DFT results

Ag$_{4}$OF (#10)
functional: DFT-r2SCAN
resistivity times mean free path along worst axis: 43.4 ×10⁻¹⁶ Ω m²
spin polarisation of current: 4 %

columbite-type MgNb$_{2}$O$_{6}$, V$_\text{O}$ center, on the 8d position, fractional coordinates 0.08, 0.12, 0.59
functional: r²SCAN with HSE06 band edges
remark: further charges may be stable
transition level above valence band (+2/+1): 3.57 eV

La$_{2}$CuSn$_{3}$ (#69)
functional: DFT-r2SCAN
nearest neighbours (Cu–Sn): 2.48 Å
nearest neighbours (La–Sn): 3.42 Å

Ra$_{2}$H$_{2}$Po (#139)
functional: DFT-r2SCAN
r2SCAN gap without the coupling: 1.93 eV

Ti$_{5}$TaC$_{3}$ (#12)
functional: DFT-r2SCAN
density: 6.33 g/cm³
energy above competing phases: 53 meV/atom
cohesive energy: 6.73 eV/atom
states at Fermi level: 0.72 per eV per atom

GaMo$_{4}$Te$_{8}$ (#216)
functional: r²SCAN+rVV10
magnetisation: 0.036 T

Ba4Pd4Li3AgZn4 (R3m)
functional: r²SCAN+SOC
volume: 24.6 Å³/atom

Al$_{2}$GeSe (#122), hole self-trapping
functional: DFT-r2SCAN
remark: no self-trapped carrier was found
trapping energy: 0.00 eV

TlPuS$_{2}$ (#166)
functional: r²SCAN+rVV10
energy above hull: 0.0 meV/atom
cohesive energy: 4.57 eV/atom
density: 7.90 g/cm³
formation energy with spin-orbit coupling: -1.463 eV/atom

LuTaO4 (I41/a), O vacancy
functional: r²SCAN with HSE06 band edges
remark: further charges may be stable
zero phonon line (hole capture at charge +1): 3.55 eV
relaxation energy (hole capture at charge +1): 1.30 eV
mean phonon energy (hole capture at charge +1): 47 meV
lower bound on the Huang Rhys factor (hole capture at charge +1): 28.0
classical barrier to nonradiative capture (hole capture at charge +1): 0.97 eV
emission peak if radiative (hole capture at charge +1): 2.25 eV

Pt5ZnAs (P4/mmm)
functional: DFT-r2SCAN
formation energy: -0.35 eV/atom

Mg$_{2}$GaSbN$_{4}$ (#31), V$_\text{Sb}$ center
functional: DFT-HSE06
transition level above valence band (0/-1): 2.34 eV
transition level below conduction band (0/-1): 0.30 eV

C$_{13}$H$_{9}$F$_{2}$NO (#2)
functional: r²SCAN+rVV10
bulk modulus: 16 GPa

Pb(SCN)₂ (lead sulfocyanate) (C2/c)
functional: r²SCAN+rVV10
rms displacement along one axis at 0 K (Pb): 0.041 Å
rms displacement along one axis at 0 K (C): 0.068 Å
rms displacement along one axis at 0 K (N): 0.075 Å
rms displacement along one axis at 0 K (S): 0.069 Å

Eu(SeO3)Cl (Pnma)
functional: DFT-r2SCAN
rms displacement along one axis at 298 K (Eu): 0.111 Å
rms displacement along one axis at 298 K (Se): 0.120 Å
rms displacement along one axis at 298 K (Cl): 0.181 Å
rms displacement along one axis at 298 K (O): 0.148 Å

SrAcScO$_{4}$ (#107)
functional: DFT-r2SCAN
electron mass (in the ab plane): 0.51 m_e
electron mass (along c): 0.78 m_e

OsSbTe (#14)
functional: DFT-HSE06
theoretical smallest direct gap: 1.797 eV

Sc$_{2}$Rh$_{3}$Al (#123)
functional: DFT-r2SCAN
interband ε2 (0.5 eV): 109
interband ε2 (0.75 eV): 57
interband ε2 (1 eV): 39
interband ε2 (1.25 eV): 24
interband ε2 (1.5 eV): 20
interband ε2 (2 eV): 14

VSnPt$_{2}$Se$_{8}$ (#10), Nb$_\text{Sn}$ center, 1/4 substitution
functional: HSE12s
remark: doubtful: the cells may differ in a second way, such as a distortion that only some of them made, so their differences needn't come from the stated change
net spin moment of the cell: 7.495 μB
largest spin moment on one atom: 1.913 μB

V2Se3SH2 (Pm)
functional: rev-vdW-DF2
hole mass (harmonic mean over directions): 2.024 m_e
median energy of the optical transitions: 3.156 eV
energy of mixing from VSe2H and VS2H in the R3m structure: -0.198 meV/atom

CaZrS$_{3}$ (#62)
functional: DFT-r2SCAN
electron density of states mass: 2.4 m_e
effective density of conduction states at 300 K: 9.2e+19 per cm³
distance to the next conduction band: 0.00 eV
hole mass: 0.97 m_e
hole density of states mass: 1.4 m_e
effective density of valence states at 300 K: 4.2e+19 per cm³

CaGeSiO$_{5}$ (#15), La$_\text{Ca}$ center, in the growth environment that most promotes this defect
functional: r²SCAN with HSE06 band edges
formation energy with Fermi level at valence band top (charge +1): -2.71 eV
formation energy with Fermi level at valence band top (charge -1): 7.71 eV

C32H28Cl4CuN6O2 (P-1)
functional: r²SCAN+rVV10
other spins edge below the valence band top: 0.22 eV
other spins edge above the conduction band bottom: 1.95 eV

HfGaAl (#129)
functional: DFT-PBEsol
volume: 17.1 Å³/atom